Simulation summary

We ran r²SCAN+U+rVV10 on C<sub>4</sub>H<sub>4</sub>Mn<sub>3</sub>O<sub>10</sub>P<sub>2</sub> (P-1) and found that its cell volume V (Z = 2) is 489.9 Å³.

When mercurous sulfate (P2/c) is calculated with r²SCAN+rVV10, the cell volume V is 229.3 Å³ and the number of formula units Z is 2.